First-principles data

| Formula | Symmetry | Functional | Result |
|---|---|---|---|
| PtTe | Cmcm | r²SCAN | interband contribution to ε$_2$ at 0.5 eV 48; interband contribution to ε$_2$ at 0.75 eV 37; interband contribution to ε$_2$ at 1 eV 24; interband contribution to ε$_2$ at 1.25 eV 19; interband contribution to ε$_2$ at 1.5 eV 17; interband contribution to ε$_2$ at 2 eV 12 |
| La$_2$YIn | P4/mmm | r²SCAN | interband contribution to ε$_2$ at 3 eV 9.8; interband contribution to ε$_2$ at 5 eV 6.5 |
| Li$_2$Sm$_2$Ge$_3$ | Cmcm | r²SCAN | interband contribution to ε$_2$ at 0.5 eV 37; interband contribution to ε$_2$ at 0.75 eV 26; interband contribution to ε$_2$ at 1 eV 19; interband contribution to ε$_2$ at 1.25 eV 15; interband contribution to ε$_2$ at 1.5 eV 15; interband contribution to ε$_2$ at 2 eV 19 |
| Cu2AlTeSe2 | Cmc21 | r²SCAN | interband contribution to ε$_2$ at 0.5 eV 30; interband contribution to ε$_2$ at 0.75 eV 13; interband contribution to ε$_2$ at 1 eV 5.4; interband contribution to ε$_2$ at 1.25 eV 4.4; interband contribution to ε$_2$ at 1.5 eV 1.2; interband contribution to ε$_2$ at 2 eV 0.84 |